* alpha-Mg₃Sb₂, O_Sb defect: DD-RSH-CAM (+/0) charge transition level above the VBM 0.62 eV, (+/0) charge transition level below the CBM 0.00 eV
* Ag₄Au₅In (space group No. 123): DFT (r2SCAN) N(EF) with SOC 0.33 per eV per atom
* LiTaPd6 (space group P4/mmm): DFT (r2SCAN) mass per unit volume 11.55 g/cm^3, energy above the lowest-energy combination of other phases 21 meV/atom, cohesive energy 4.68 eV per atom, D(EF) 0.62 per eV per atom
* cubic O₃Y₂, F_O–Si_Y center: DFT (r2SCAN) complex binding energy ((F_O–Si_Y)••• from F_O• + Si_Y••, positive means attraction) 0.13 eV, complex binding energy ((F_O–Si_Y)•• from F_O• + Si_Y•, positive means attraction) 0.34 eV, complex binding energy ((F_O–Si_Y)× from F_O• + Si_Y′, positive means attraction) 1.08 eV, complex binding energy ((F_O–Si_Y)′ from F_O× + Si_Y′, positive means attraction) 1.15 eV, complex binding energy ((F_O–Si_Y)′′ from F_O′ + Si_Y′, positive means attraction) 0.93 eV
* GaNi₂Ti₃ (space group No. 227): DFT (r2SCAN) mass per unit volume 6.45 g/cm^3, energy above the lowest-energy combination of other phases 29 meV/atom, cohesive energy 4.80 eV per atom, D(EF) 0.73 per eV per atom
* BNTi₂ (space group No. 63): DFT (PBEsol) lowest ω_opt(Γ) (< 0 if imaginary) 176.7 cm^-1
* MgPb₄Se₅ (space group No. 160): PET-MAD-S 1.6 (machine-learned potential) formation enthalpy -0.67 eV per atom
* Ga₅Ir₂Sr₅ (space group No. 12): DFT (r2SCAN) free-carrier plasma frequency 2.78 eV, Fermi-surface rms average of vF 3.38 ×10⁵ m/s, ρ0λ product 24.7 ×10⁻¹⁶ Ω m², smallest principal plasma frequency 1.75 eV, largest intraband plasma frequency 3.82 eV, resistivity–mean free path product along the best axis 15.5 ×10⁻¹⁶ Ω m²